First-principles data

[PBEsol, Reuss's bound at 300 K] rock-salt ScBi [#225]: Reuss bulk modulus at 300 K by PBEsol = 62 GPa
[PBEsol, Reuss's bound at 300 K] sulvanite-type Cu₃TaS₄ [#215]: Reuss bulk modulus at 300 K by PBEsol = 43 GPa
[PBEsol, Reuss's bound at 300 K] Tb₂Mo₂C₃ [#12]: Reuss bulk modulus at 300 K by PBEsol = 160 GPa
[PBEsol, Reuss's bound at 300 K] CaPd₂As₂ [#139]: Reuss bulk modulus at 300 K by PBEsol = 92 GPa
[PBEsol, Reuss's bound at 300 K] YbRhIn₄ [#51]: Reuss bulk modulus at 300 K by PBEsol = 69.7 GPa
[PBEsol, Reuss's bound at 300 K] Ti₂BC [#63]: Reuss bulk modulus at 300 K by PBEsol = 220 GPa
[PBEsol, Reuss's bound at 300 K] Ti₂MoAl [#225]: Reuss bulk modulus at 300 K by PBEsol = 156 GPa
[PBEsol, Reuss's bound at 300 K] ZrPdP [#62]: Reuss bulk modulus at 300 K by PBEsol = 178.3 GPa
[PBEsol, Reuss's bound at 300 K] Mg₂NCl [#166]: Reuss bulk modulus at 300 K by PBEsol = 78.9 GPa
[PBEsol, Reuss's bound at 300 K] LaAg(CO₃)₂ [#146]: Reuss bulk modulus at 300 K by PBEsol = 40 GPa
[PBEsol, Reuss's bound at 300 K] rock-salt SnSb [#225]: Reuss bulk modulus at 300 K by PBEsol = 55 GPa
[PBEsol, Reuss's bound at 300 K] Mg₂TiIr₅B₂ [#127]: Reuss bulk modulus at 300 K by PBEsol = 229.5 GPa
[PBEsol, Reuss's bound at 300 K] AsTe [#225]: Reuss bulk modulus at 300 K by PBEsol = 66 GPa
[PBEsol, Reuss's bound at 300 K] In4Sb3Te [P-43m]: Reuss bulk modulus at 300 K by PBEsol = 36.6 GPa
[PBEsol, Reuss's bound at 300 K] LiAg [Pnma]: Reuss bulk modulus at 300 K by PBEsol = 44 GPa
[PBEsol, Reuss's bound at 300 K] Mg₅Rh₆As₆ [#229]: Reuss bulk modulus at 300 K by PBEsol = 114.7 GPa
[PBEsol, Reuss's bound at 300 K] LiPdH [#123]: Reuss bulk modulus at 300 K by PBEsol = 69 GPa
[PBEsol, Reuss's bound at 300 K] Ir2ZnAl [Fm-3m]: Reuss bulk modulus at 300 K by PBEsol = 235 GPa
[PBEsol, Reuss's bound at 300 K] Pd5Ga3 [Cmmm]: Reuss bulk modulus at 300 K by PBEsol = 163.1 GPa
[PBEsol, Reuss's bound at 300 K] SrOsSi3 [I4mm]: Reuss bulk modulus at 300 K by PBEsol = 102 GPa
[PBEsol, Reuss's bound at 300 K] Ac₄Sn₃ [#220]: Reuss bulk modulus at 300 K by PBEsol = 42.7 GPa
[PBEsol, Reuss's bound at 300 K] Au₂TiAl [#225]: Reuss bulk modulus at 300 K by PBEsol = 148 GPa
[PBEsol, Reuss's bound at 300 K] NbSb₂ [#12]: Reuss bulk modulus at 300 K by PBEsol = 103 GPa
[PBEsol, Reuss's bound at 300 K] rock-salt SnAs [Fm-3m]: Reuss bulk modulus at 300 K by PBEsol = 68 GPa